DFT (PBEsol) run on HfNb₃P₂ (space group I4mm, no. 107) finished: ΔE_f = -0.9 eV per atom
r2SCAN+rVV10 run on Mg₂HgZnSe₄ (space group I4̄2m, no. 121) finished: ΔE_f = -1.0 eV per atom
r2SCAN meta-GGA run on Pd₃InSi₄ (space group P6̄2m, no. 189) finished: ΔE_f = -0.3 eV per atom
HSE06 hybrid DFT run on Sn₆CuTeSe (space group P6̄, no. 174) finished: ΔE_f = 0.1 eV per atom
r2SCAN+U run on Li₂Mn₅(PO₄)₄ (space group P1̄, no. 2) finished: ΔE_f = -2.5 eV per atom
r2SCAN meta-GGA run on MnNi₃ (space group I4/mmm, no. 139) finished: ΔE_f = -0.1 eV per atom
r2SCAN+rVV10 run on Tb₃InS (space group Pnma, no. 62) finished: ΔE_f = -1.2 eV per atom
r2SCAN meta-GGA run on Sc6PdAs2Se3 (space group C2/m) finished: ΔE_f = -1.6 eV per atom
r2SCAN meta-GGA run on Zn₃Ga (space group Pm3̄m, no. 221) finished: ΔE_f = 0.1 eV per atom
r2SCAN meta-GGA run on Sc₂PdAl (space group Fm3̄m, no. 225) finished: ΔE_f = -0.6 eV per atom
r2SCAN meta-GGA run on Ba₂InSbSe₅ (space group Cmc2₁, no. 36) finished: ΔE_f = -1.4 eV per atom
r2SCAN meta-GGA run on CuOsF₆ (space group P3̄1c, no. 163) finished: ΔE_f = -1.9 eV per atom
PBE0 run on Ba3LaH8 (space group Pm-3m) finished: ΔE_f = -0.6 eV per atom
r2SCAN+rVV10 run on Sb2S3 (space group C2/m) finished: ΔE_f = -0.3 eV per atom; vs measured: Sb2S3 (amorphous): formation enthalpy = -147 kJ/mol (298 K)
r2SCAN meta-GGA run on Ti₁₀Nb₄Ga (space group C2/m, no. 12) finished: ΔE_f = 0.0 eV per atom
DFT (PBEsol) run on Ti₂Nb₂C₃ (space group I4/mmm, no. 139) finished: ΔE_f = -0.7 eV per atom